First-principles data

compound; symmetry; method; total magnetic moment [μB per formula unit]
Sr(OCN)2; Fdd2; DFT (PBE); 0.00